RbTlSe (No. 160) by HSE12s+SOC → cell volume V (hexagonal axes, 9 atoms) 339.4 Å³
La2Cu (No. 12) by DFT-r2SCAN → unit cell volume 349.3 Å³, number of formula units Z 4, volume per atom 29.11 Å³
KLiY2Ge2S6 (P21/m) by r2SCAN+rVV10 → cell volume 1135 Å³, number of formula units Z 4
Cd3ZnTe4 (No. 156) by Stillinger-Weber (force field) → conventional cell volume 259.5 Å³, number of formula units Z 1
AgCu2InBi2 (No. 115) by DFT-PBEsol → volume of the unit cell 130.1 Å³, number of formula units Z 1
Mo3SiC4 (No. 215) by TPSS → unit-cell volume (8 atoms) 98.31 Å³
Ca2CoReO6 (No. 14) by PBE+U → volume of the conventional unit cell (Z = 2) 236.6 Å³
CoNiGeSi (No. 25) by DFT-PBEsol → conventional cell volume 47.13 Å³, number of atoms in the cell 4
L12 Pd3Mn (Pm-3m) by DFT-PBEsol → volume of the conventional unit cell (Z = 1) 57.43 Å³
NaLaZr2O6 (No. 121) by SevenNet-0 (machine-learned potential) → unit cell volume (Z = 2) 279.6 Å³
Cu3Pt (No. 25) by EAM (force field) (remark: doubtful: it relaxed to a cell whose proportions differ from the given one's by over 8%) → unit-cell volume (4 atoms) 47.29 Å³
V3MoAl2C2 (P63/mmc) by DFT-r2SCAN → volume of the conventional unit cell 390.1 Å³, number of formula units Z 4, volume per atom 12.19 Å³
marcasite iron disulfide (No. 58) by DFT-r2SCAN → unit cell volume 80.84 Å³, number of formula units Z 2
NbCrCo (No. 74) by DFT-r2SCAN → conventional cell volume (Z = 4) 156.3 Å³
ZrPtP2Cl2 (No. 6) by PBE+D3(BJ) → unit cell volume (6 atoms) 124.7 Å³, volume per atom 20.78 Å³
RbInThCl6 (No. 163) by r2SCAN+rVV10 → volume of the conventional unit cell (18 atoms) 626.2 Å³
MgIrSn2 (No. 63) by optB86b-vdW → volume of the conventional unit cell 328.5 Å³, number of atoms in the cell 16, volume per atom 20.53 Å³
Hf3Ru3BiAs2 (No. 143) by DFT-PBEsol → cell volume (Z = 1) 153.3 Å³
Ca2MgNi3N3 (P-62m) by DFT-r2SCAN → unit-cell volume 146.2 Å³, number of formula units Z 1
TaO2H (R3m) by r2SCAN+D3(BJ) → volume of the conventional unit cell (hexagonal axes, Z = 3) 116.5 Å³, volume per atom 9.710 Å³
Na2TlGaSe6 (No. 8) by DFT-r2SCAN → cell volume V (Z = 2) 545.4 Å³
YBe5 (No. 191) by DFT-r2SCAN → cell volume V 70.14 Å³, number of atoms in the cell 6
CsVP2S7 (No. 5) by DFT-r2SCAN → unit cell volume (Z = 2) 572.5 Å³
Hf4Sc2FeSb2 (No. 38) by SCAN → volume of the conventional unit cell (18 atoms) 366.8 Å³